Computed values

## anatase TiO2, vacancy on the Ti sublattice (V_Ti), under the most favorable growth conditions for the defect
r²SCAN with HSE06 band edges results
remark: further charges may be stable
defect formation energy at the valence band maximum (q = +4): 2.44 eV
defect formation energy at the valence band maximum (q = +3): 2.85 eV
defect formation energy at the valence band maximum (q = +2): 3.89 eV
defect formation energy at the valence band maximum (q = +1): 5.07 eV
defect formation energy at the valence band maximum (q = 0): 5.91 eV
defect formation energy at the valence band maximum (q = -1): 7.82 eV

## Sc2GaAl5 (space group P4/mmm)
r2SCAN results
modulus of rigidity (G): 77 GPa
Young modulus: 180 GPa

## Si2GeSn (space group No. 166)
PET-MAD-S 1.6 (machine-learned potential) results
frequency of the lowest Γ-point optical mode (negative values denote imaginary frequencies): 51.13 cm^-1

## AlB2-type HfB2 (space group P6/mmm)
r2SCAN results
Hf 5d PDOS per atom integrated over occupied states: 3.0
hafnium 5d band centre (filled states only, Fermi level at zero): -4.35 eV
B 2p PDOS per atom integrated over occupied states: 2.5
boron 2p band centre (filled states only, Fermi level at zero): -5.41 eV

## Ge2TeS3 (space group No. 5), +1% [010] uniaxial strain, lateral dimensions fixed
TASK results
calculated E_g (direct): 2.609 eV

## TiPd3Zn (space group No. 15)
r2SCAN results
density of electronic states at ε_F: 0.45 per eV per atom

## HgIn2Se4 (space group No. 111)
PBEsol results
remark: without LO-TO splitting
top zone-centre optical mode: 206 cm^-1

## FeNb2TeS5 (space group No. 8)
optB88-vdW results
remark: doubtful: it includes the strain energy of another functional's geometry
formation energy from the elements: -0.84 eV per atom

## HgZnTe2 (space group No. 115), for T = 300 K
r²SCAN+rVV10 results
ω at 50% κ_ph accumulation (100 nm grains): 41 cm^-1
ω at 90% κ_ph accumulation (100 nm grains): 83 cm^-1

## C4H8N2OS (space group No. 14)
r²SCAN+rVV10 results
energy above the ground-state hull: 107 meV per atom
cohesion energy: 4.37 eV per atom
mass per unit volume: 1.45 g/cm^3

## BaAg2GaAl (space group No. 44)
r2SCAN results
volume: 23.6 Å³ per atom

## ZnSbAsO6 (space group No. 163)
r2SCAN results
principal component of the electric field gradient at the zinc site: -0.41 ×10²¹ V/m²
η_Q(Zn): 0.00
Zn NQCC (absolute value): 1.21 MHz
Zn NQR frequency ν_NQR (highest line): 0.362 MHz
principal component of the electric field gradient at the antimony site: 7.12 ×10²¹ V/m²
η_Q(Sb): 0.00

## Ar (space group No. 225), P = 4.5 GPa
LDA results
average electron effective mass: 0.47 mₑ
measured: Ar (solid, Fm-3m) at ambient pressure: electron mass 0.45 m_e (from Wannier series of CH3I impurity, impurity exciton spectra)

## CaIn2Se4 (space group No. 66)
r²SCAN+rVV10 results
mean Bader charge on calcium atoms: 1.56 e
mean Bader charge on indium atoms: 1.14 e
mean Bader charge on selenium atoms: -0.96 e

## ScPt2Al (space group No. 194)
PET-OMat-S (machine-learned potential) results
frequency of the lowest Γ-point optical mode (negative values denote imaginary frequencies): 59.60 cm^-1

## CuPt4 (space group No. 87), +0.8% biaxial strain parallel to (001)
HSE06 results
volume: 14.7 Å³ per atom